Cu2ZnGeSe4 (copper zinc germanium selenide) (space group C2) by HSE06 hybrid DFT (remark: doubtful: it includes the strain energy of another functional's geometry) -> ΔE relative to the I-42m configuration -5.582 meV per atom
Ga3AsTeSe2 (space group Cm) by r²SCAN and r²SCAN+rVV10 -> largest ω_LO among the polar modes 297 1/cm